First-principles data

Q: What does r²SCAN+rVV10 give for InSbSe in P3m1?
A: The ΔEf is -0.41 eV atom⁻¹.

Q: What does r²SCAN+rVV10 give for orthorhombic RaAg2GeSe4 in #23?
A: The ΔEf is -0.82 eV atom⁻¹.

Q: What does r2SCAN give for YPaZr2O8 in I-4?
A: The ΔEf is -3.84 eV atom⁻¹.

Task: estimate the r2SCAN result for tetragonal ScMgZr2C in #123.
Answer: ΔEf -0.40 eV atom⁻¹

Q: What does r²SCAN+rVV10 give for monoclinic Rb3KNa2Br6 in #12?
A: The ΔEf is -1.89 eV atom⁻¹.

Q: What does r2SCAN give for trigonal AgUNbO6 in #163?
A: The ΔEf is -2.55 eV atom⁻¹.

Q: What does PBEsol give for rhombohedral In2Al3As4Bi in #160?
A: The ΔEf is -0.20 eV atom⁻¹.

Task: estimate the BLYP result for tetragonal Y3RhZn2 in #123.
Answer: ΔEf -0.66 eV atom⁻¹

Q: What does r²SCAN+rVV10 give for monoclinic SrBiSb in #11?
A: The ΔEf is -0.76 eV atom⁻¹.

Task: estimate the r2SCAN result for tetragonal Pd12PtSb3 in #123.
Answer: ΔEf -0.30 eV atom⁻¹

Task: estimate the r²SCAN+rVV10 result for orthorhombic YInHfTe5 in #62.
Answer: ΔEf -0.97 eV atom⁻¹

Task: estimate the HSE06+D3(BJ) result for orthorhombic CCl2F2 in #43 (remark: doubtful: it includes the strain energy of another functional's geometry).
Answer: ΔEf -1.09 eV atom⁻¹

Task: estimate the r²SCAN+rVV10 result for rhombohedral K4La3PrS8 in #166.
Answer: ΔEf -2.19 eV atom⁻¹

Task: estimate the r²SCAN+U result for tetragonal Ag2MnF6 in #136.
Answer: ΔEf -2.00 eV atom⁻¹

Q: What does r²SCAN+rVV10 give for tetragonal SrPtAuSn2 in #129 (remark: doubtful: it includes the strain energy of another functional's geometry)?
A: The ΔEf is -0.78 eV atom⁻¹.

Task: estimate the r2SCAN result for monoclinic CeCuMgS3 in #11.
Answer: ΔEf -1.62 eV atom⁻¹

Task: estimate the r²SCAN+U result for rhombohedral Y3GaO6 in #148.
Answer: ΔEf -3.49 eV atom⁻¹

Task: estimate the r²SCAN+rVV10 result for monoclinic HgPu(SO4)2 in #12.
Answer: ΔEf -1.76 eV atom⁻¹

Q: What does r²SCAN+rVV10 give for C8H10I2 in C2/c?
A: The ΔEf is 0.02 eV atom⁻¹.

Q: What does revTPSS give for MnRh3Al4 in Im-3m?
A: The ΔEf is -0.83 eV atom⁻¹.

When Na2SO3 (P-3) is measured, the formation enthalpy is -263.1 kcal/mol (298 K).
Q: What does PBE give for trigonal Na2SO3 in #147?
A: The ΔEf is -1.66 eV atom⁻¹.

Q: What does r2SCAN give for tetragonal Ag4Au4Sn in #139?
A: The ΔEf is -0.05 eV atom⁻¹.

Q: What does PBEsol give for rhombohedral AgRhSe2 in #166?
A: The ΔEf is -0.20 eV atom⁻¹.

Q: What does HSEsol give for NaCdAs in Pbca?
A: The ΔEf is -0.42 eV atom⁻¹.

Q: What does r²SCAN+U give for a random alloy of CaMo0.25Mn0.75O3 in Pnma?
A: The ΔEf is -2.59 eV atom⁻¹.

Q: What does r²SCAN+rVV10 give for tetragonal Ni5SbTe2 in #139?
A: The ΔEf is -0.19 eV atom⁻¹.

Q: What does r²SCAN+rVV10 give for rhombohedral Rb3Ac3PaSe8 in #166?
A: The ΔEf is -1.98 eV atom⁻¹.

Task: estimate the r2SCAN result for tetragonal BaMn3Co8Ge3As2 in #129.
Answer: ΔEf -0.37 eV atom⁻¹

Task: estimate the r²SCAN+rVV10 result for BiRh3S6 in C2/m.
Answer: ΔEf -0.57 eV atom⁻¹

Q: What does r2SCAN give for orthorhombic ScNiRhPd in #47?
A: The ΔEf is -0.60 eV atom⁻¹.

Task: estimate the r²SCAN+D3(BJ)-ATM result for monoclinic Ca2Ir2InSn3 in #8.
Answer: ΔEf -0.65 eV atom⁻¹

Q: What does r²SCAN+U give for monoclinic CrTaMoO6 in #15?
A: The ΔEf is -2.53 eV atom⁻¹.